crystal  space group  method  result
BaLaCuTe3  Cmcm  r²SCAN+rVV10  Bader volume averaged over Ba sites 28.7 Å3; Bader volume averaged over La sites 22.8 Å3; Bader volume averaged over Cu sites 17.1 Å3; Bader volume averaged over Te sites 43.3 Å3
triclinic Cr<sub>3</sub>TiP<sub>6</sub>O<sub>24</sub>  P1, triclinic  r²SCAN+U  Bader volume averaged over Cr sites 6.4 Å3; Bader volume averaged over Ti sites 6.7 Å3; Bader volume averaged over P sites 2.7 Å3; Bader volume averaged over O sites 15.3 Å3
rhombohedral RuNi<sub>3</sub>Sc<sub>2</sub>  R-3m, rhombohedral  r2SCAN  Bader volume averaged over Sc sites 10.7 Å3; Bader volume averaged over Ni sites 14.4 Å3; Bader volume averaged over Ru sites 19.7 Å3
orthorhombic PrAsS  Pnma, orthorhombic  r2SCAN  Bader volume averaged over Pr sites 19.2 Å3; Bader volume averaged over As sites 24.4 Å3; Bader volume averaged over S sites 26.4 Å3
rhombohedral KBe<sub>2</sub>BO<sub>3</sub>F<sub>2</sub>  R32, rhombohedral  r2SCAN  Bader volume averaged over K sites 20.1 Å3; Bader volume averaged over Be sites 1.3 Å3; Bader volume averaged over B sites 1.7 Å3; Bader volume averaged over O sites 15.2 Å3; Bader volume averaged over F sites 17.2 Å3
orthorhombic AmPuBa<sub>2</sub>O<sub>6</sub>  Immm, orthorhombic  r²SCAN+U  Bader volume averaged over Ba sites 25.1 Å3; Bader volume averaged over Pu sites 15.4 Å3; Bader volume averaged over Am sites 15.3 Å3; Bader volume averaged over O sites 15.1 Å3
tetragonal In<sub>3</sub>Zn<sub>4</sub>MgCa<sub>2</sub>  P-4m2, tetragonal  r2SCAN  Bader volume averaged over Ca sites 15.8 Å3; Bader volume averaged over Mg sites 8.1 Å3; Bader volume averaged over Zn sites 23.9 Å3; Bader volume averaged over In sites 29.6 Å3
tetragonal Al<sub>2</sub>RhFe  P4/mmm, tetragonal  r2SCAN  Bader volume averaged over Fe sites 17.5 Å3; Bader volume averaged over Rh sites 21.8 Å3; Bader volume averaged over Al sites 6.2 Å3
monoclinic PbAgSbS<sub>3</sub>  P2<sub>1</sub>/c, monoclinic  r2SCAN  Bader volume averaged over Ag sites 21.2 Å3; Bader volume averaged over Pb sites 24.4 Å3; Bader volume averaged over Sb sites 22.3 Å3; Bader volume averaged over S sites 25.9 Å3
monoclinic SnBiF<sub>5</sub>  Cm, monoclinic  r2SCAN  Bader volume averaged over Bi sites 17.0 Å3; Bader volume averaged over Sn sites 21.3 Å3; Bader volume averaged over F sites 14.0 Å3
cubic Sr<sub>3</sub>BaSb<sub>3</sub>  P2<sub>1</sub>3, cubic  r²SCAN+rVV10  Bader volume averaged over Ba sites 29.1 Å3; Bader volume averaged over Sr sites 21.8 Å3; Bader volume averaged over Sb sites 53.7 Å3
monoclinic Pd<sub>4</sub>Ba<sub>3</sub>As<sub>4</sub>  C2/m, monoclinic  r2SCAN  Bader volume averaged over Ba sites 25.6 Å3; Bader volume averaged over Pd sites 21.9 Å3; Bader volume averaged over As sites 23.9 Å3